{"compound": "Ba4Cl5F3", "space_group": "P-43m, cubic", "method": "DFT-PBEsol", "remark": "doubtful: the cell and its end members may not have kept one structure", "ΔE_mix vs. Fm-3m BaF2 and Fm-3m BaCl2 [meV atom⁻¹]": 149.2}